DFT results

NiRhF₆ (R-3), -2.4% (0001) biaxial strain by PET-OMat-S (machine-learned potential) => volume per atom 12.2 A^3/atom
SnSSe (62.5% Se) (Pnma), chemically disordered alloy by r2SCAN+rVV10 => average nearest-neighbor distance d(Sn–S) 2.65 Å, average nearest-neighbor distance d(Sn–Se) 2.76 Å
CdMoTeO₆ (cadmium telluromolybdate) (P-42₁m), Mo_Te, at the defect's most favorable μ limit by r2SCAN+rVV10 with HSE06 band edges (remark: further charges may be stable) => formation energy at the VBM for charge state +2 -2.67 eV, formation energy at the VBM for charge state 0 2.65 eV, formation energy at the VBM for charge state -1 6.02 eV
La₃CoAlS₇ (P6₃) by r2SCAN => separation of the two highest valence bands in the VBM spin channel 0.00 eV
LiRaSb (P6₃/mmc) by HSE06 => theoretical smallest direct band-gap energy E_g,dir 1.37 eV, theoretical E_g (with SOC) 1.14 eV, theoretical spin-orbit-corrected direct band-gap energy 1.14 eV
TiAuZn (P6₃/mmc) by r2SCAN => perceptual lightness L* 81, CIELAB a* (+ red, − green) 1, yellowness (b*) 9, chroma in the CIE L*a*b* colour space 9
Ta₂W₅ (R-3m) by r2SCAN => shear modulus G 125 GPa, Young's modulus 328 GPa
Sc₆PdIn₃ (P2₁/m) by r2SCAN => Sc-3d N(E_F) per eV per Sc atom 0.91, Pd-4d N(E_F) per eV per Pd atom 0.18, In-5s N(E_F) per eV per In atom 0.023, In-5p N(E_F) per eV per In atom 0.32
K₆Cu₂O₅ (C2/m) by r2SCAN => separation of the two highest valence bands in the VBM spin channel 0.00 eV
Ba₂CuTiN₃ (Pmma) by r2SCAN => magnetic moment 0.00 μB/atom
Zr6SnSb (Amm2) by r2SCAN => Fermi-level density of states g(E_F) in the presence of SOC 0.67 per eV per atom
ZrAu₃Zn₆ (P2₁/m) by r2SCAN => theoretical energy gap 0.00 eV
Pb₂EuI₆ (R-3m) by r2SCAN+rVV10 => electron density-of-states effective mass 0.52 m₀, N_c at 300 K 9.4e+18 cm⁻³, ΔE to next CB (same spin) 0.08 eV, energy offset to the CBM of the other spin channel 0.00 eV, hole mass 17 m₀, hole DOS mass m_dh 7.8 m₀
alpha-lead(II) oxide (103) surface, terminated by Pb over O, from the bulk band edges by HSE06 => surface ionization potential (IP) 4.91 eV
Ba₃Pt₄In₂ (C2/m) by r2SCAN => interband contribution to ε_2 at 3 eV 12, interband contribution to ε_2 at 5 eV 4.8
Y₂MnS₄ (Cmc2₁), V_Y (q = 0) (7-fold site), supercell size: 28 atoms by PBEsol+DMFT (remark: not the ground state) => maximum PM-phase persistent d-shell moment 4.739 μB, highest instantaneous on-site magnetic moment of the d electrons 4.766 μB